First-principles data

## Sr7Os4O19 in C2/m, no. 12
r2SCAN results
isochoric heat capacity CV at T = 50 K: 138 J/(mol K)
isochoric heat capacity CV at T = 100 K: 306 J/(mol K)
isochoric heat capacity CV at T = 200 K: 501 J/(mol K)
isochoric heat capacity CV at T = 298 K: 600 J/(mol K)
isochoric heat capacity CV at T = 600 K: 702 J/(mol K)
isochoric heat capacity CV at T = 1000 K: 732 J/(mol K)

## Rh4Pt in I4/m
PBEsol+DMFT results
Sommerfeld coefficient: 19.320 mJ/(mol K²)

## BaLaAgTe2S in Cmcm, no. 63
r2SCAN+rVV10 results
isochoric heat capacity CV at T = 50 K: 76.2 J/(mol K)
isochoric heat capacity CV at T = 100 K: 119.4 J/(mol K)
isochoric heat capacity CV at T = 200 K: 140.4 J/(mol K)
isochoric heat capacity CV at T = 298 K: 145.2 J/(mol K)
isochoric heat capacity CV at T = 600 K: 148.8 J/(mol K)
isochoric heat capacity CV at T = 1000 K: 149.4 J/(mol K)

## Co8Ni in I4/mmm, no. 139
PBEsol+DMFT results
Sommerfeld coefficient: 140.04 mJ/(mol K²)

## Rh2Zn2Si in P4/mbm, no. 127
r2SCAN results
E_above_hull: 107 meV per atom
cohesive energy per atom: 4.21 eV atom⁻¹
N(EF): 0.40 per eV per atom
bare electronic specific heat coefficient γ: 4.75 mJ/(mol K²)
mass per unit volume: 8.33 g/cc

## Zn3BeTe4 in P-43m, no. 215, element: Te
PBEsol, harmonic results
edge ratio ν_high/ν_low of the lowest-frequency vibrational band gap calculated with PBEsol (1 if no gap opens): 1.14
phonon zero-point energy (ZPE) with the PBEsol functional: 30.2 meV per atom
phonon entropy at 298 K calculated with the PBEsol functional: 299.2 J/(mol K)
average Te vibrational frequency (PBEsol): 115 cm-1
average force constant of the Te atoms from DFT-PBEsol: 126 N/m
1D u_rms (Te, 0 K, PBEsol): 0.0391 Å

## ErGa3 in Pm-3m, no. 221
r2SCAN results
E_above_hull: 16 meV per atom
N(EF): 0.42 per eV per atom
bare electronic specific heat coefficient γ: 3.92 mJ/(mol K²)
mass per unit volume: 8.41 g/cc

## Sc2HfPt2 in P4/mbm, no. 127
r2SCAN results
E_above_hull: 117 meV per atom
cohesive energy per atom: 6.17 eV atom⁻¹
N(EF): 0.87 per eV per atom
bare electronic specific heat coefficient γ: 10.30 mJ/(mol K²)
mass per unit volume: 11.19 g/cc
formation energy with SOC: -1.003 eV atom⁻¹

## Pd12Pt3Al in P4/mmm, no. 123
r2SCAN results
E_above_hull: 18 meV per atom
cohesive energy per atom: 4.54 eV atom⁻¹
N(EF): 1.40 per eV per atom
bare electronic specific heat coefficient γ: 52.8 mJ/(mol K²)
mass per unit volume: 13.19 g/cc
formation energy with SOC: -0.180 eV atom⁻¹

## Sc3PdGa3Ge2 in P-62m, no. 189
r2SCAN results
E_above_hull: 0.0 meV per atom
cohesive energy per atom: 4.37 eV atom⁻¹
N(EF): 0.40 per eV per atom
bare electronic specific heat coefficient γ: 8.46 mJ/(mol K²)
mass per unit volume: 6.31 g/cc

## LaNi2P2 in I4/mmm, no. 139
PBEsol results
lowest Γ-point phonon frequency excluding acoustic modes (imaginary reported as negative): 98.91 cm-1
αV/3 (300 K): 14.08 10⁻⁶/K
heat-capacity-weighted average of the mode Grüneisen parameters at 300 K: 2.245
isobaric heat capacity Cp at T = 300 K: 118.80 J/(mol K)
298.15 K entropy: 149.90 J/(mol K)

## ZrFe in Cmcm
r2SCAN results
E_above_hull: 171 meV per atom
cohesive energy per atom: 5.16 eV atom⁻¹
N(EF): 0.94 per eV per atom
bare electronic specific heat coefficient γ: 4.42 mJ/(mol K²)
mass per unit volume: 6.97 g/cc